Calculations on Fe2RhSe4 (C2/m) with r²SCAN+rVV10 yield a magnetic moment of 0.00 μB/atom.